r²SCAN+rVV10 gives KAg2SbBr6 (R3, no. 146) a hole mass (in the ab plane) of 1.6 m_e and a hole mass (along c) of 1.1 m_e.
optB86b-vdW gives HoMnO3 (P63cm) an elastic constant C33 of 332 GPa, an elastic constant C44 of 93.5 GPa and an elastic constant C66 of 55.3 GPa.
r²SCAN+U gives SrCaFeSnO6 (F-43m, no. 216) a reflectance (450 nm) of 13 %, a reflectance (550 nm) of 6 %, a reflectance (633 nm) of 8 % and a reflectance (650 nm) of 11 %.
r2SCAN predicts that SrPdVO5 (P-1, no. 2) (for T = 600 K) has a frequency below which heat is carried (50%) of 57 cm-1 and a frequency below which heat is carried (90%) of 371 cm-1.
HISS gives C13H10N4O5 (C2, no. 5) (-3% isotropic strain within the (010) plane) an electron effective mass of 3.10 electron masses.
HSE06 gives Cu2CrS4 (Imma, no. 74) a calculated band gap of 0.00 eV.
r2SCAN gives Ti5Ge3 (P6_3/mcm, no. 193) a thermal expansion at 300 K (a) of 5.7 ppm/K, a thermal expansion at 300 K (b) of 5.7 ppm/K and a thermal expansion at 300 K (c) of 14.5 ppm/K.
r2SCAN predicts that Li4AmAs2 (R-3m, no. 166) has a resistivity times mean free path along worst axis of 117 ×10⁻¹⁶ Ω m² and a spin polarisation of current of 100 %.
r²SCAN+rVV10 gives Ca(111)/anti-CdI2-structured Ta2C(0001) a work of separation of 2.22 J/m², a work of adhesion (at most twice the metal's surface energy) of 1.12 J/m², a contact angle of 0 degrees and a spacing of 2.88 Å.
HSE06 gives electrons in SmRh3C (Pm-3m, no. 221) a Seebeck coefficient at 900 K (doping 1e+18 per cm³) of -9 μV/K, a Seebeck coefficient at 900 K (doping 1e+19 per cm³) of -9 μV/K, a Seebeck coefficient at 900 K (doping 1e+20 per cm³) of -11 μV/K and a Seebeck coefficient at 900 K (doping 1e+21 per cm³) of -18 μV/K.
HSE06 predicts that NpPt2 (Fd-3m, no. 227) has a density of states within about 0.2 eV of the Fermi level of 0.238 states/eV per atom, a spin polarisation near the Fermi level of 25.68 % and a largest spin moment on one atom of 3.821 μB.
r2SCAN gives Sr2CdWO6 (P2_1/c, no. 14) (for T = 300 K) a median free path (heat carriers) of 19 nm, a median speed (heat carriers) of 2.5 km/s and a median lifetime (heat carriers) of 6.9 ps.
r²SCAN+rVV10 and r²SCAN gives C8H11NO7 (P-1, no. 2) a strongest infrared line of 2052 cm-1, a strongest infrared line's intensity of 7031 km/mol, a total infrared intensity of 27529 km/mol and a highest polar longitudinal frequency of 3766 cm-1.
r2SCAN predicts that Ti2Co3Zn (P4/mmm, no. 123) has a resistivity times mean free path along worst axis of 108 ×10⁻¹⁶ Ω m².
r2SCAN gives Mo2Mn3Ge3 (P6_3/mcm, no. 193) a lead of parallel spins over the best other order of 21 meV per magnetic atom.
r2SCAN predicts that Ca2Ti2SnO8 (C2/m, no. 12) has an elastic constant (C11) of 189 GPa, an elastic constant (C12) of 60.2 GPa, an elastic constant (C13) of 94.1 GPa, an elastic constant (C22) of 226 GPa, an elastic constant (C23) of 122 GPa and an elastic constant (C33) of 246 GPa.
HSEsol gives Cu2InAlTe4 (I-4, no. 82) a volume of 28.1 Å³ per atom.
r2SCAN predicts that SiPN3 (P2_1, no. 4) has an energy above hull of 10 meV/atom, a cohesive energy of 5.30 eV/atom and a density of 3.00 g/cm³.
r2SCAN predicts that AuP3 (Pmmn, no. 59) has an interband ε2 (0.5 eV) of 40, an interband ε2 (0.75 eV) of 22, an interband ε2 (1 eV) of 15, an interband ε2 (1.25 eV) of 8.1, an interband ε2 (1.5 eV) of 6.3 and an interband ε2 (2 eV) of 8.1.
r2SCAN gives Ni3Sb2Te2 (C2/m) an interband ε2 (0.5 eV) of 76, an interband ε2 (0.75 eV) of 60, an interband ε2 (1 eV) of 47, an interband ε2 (1.25 eV) of 41, an interband ε2 (1.5 eV) of 31 and an interband ε2 (2 eV) of 17.
r2SCAN gives Mg3IrCu (Cmcm, no. 63) an interband ε2 (0.5 eV) of 95, an interband ε2 (0.75 eV) of 61, an interband ε2 (1 eV) of 37, an interband ε2 (1.25 eV) of 23, an interband ε2 (1.5 eV) of 16 and an interband ε2 (2 eV) of 12.
r2SCAN gives Ti2GaSn (I-4m2, no. 119) a lowest optical phonon at the zone centre (negative if imaginary) of 131.0 cm⁻¹, a resistivity from phonons at 300 K (in the basal plane) of 30.64 μΩ cm, a resistivity from phonons at 300 K (along c) of 27.32 μΩ cm, an electron-phonon coupling constant λ of 0.326 and an electrons' mean free path at 300 K of 5.328 nm.
r2SCAN gives CePtSn (Pnma) an electrons per atom (filled shells, Sn 5s) of 1.3, a band centre from the Fermi level (filled shells, Sn 5s) of -7.64 eV, an electrons per atom (filled shells, Sn 5p) of 2.8 and a band centre from the Fermi level (filled shells, Sn 5p) of -2.69 eV.
r2SCAN gives Cu2HfGa (P63/mmc) a mean Bader basin volume (Cu) of 14.6 Å³, a mean Bader basin volume (Hf) of 14.1 Å³ and a mean Bader basin volume (Ga) of 16.0 Å³.